First-principles data

With rev-vdW-DF2, we obtain for VSnIrS6 (space group Cm) a cell volume of 349.1 Å³ and a number of atoms in the cell of 18.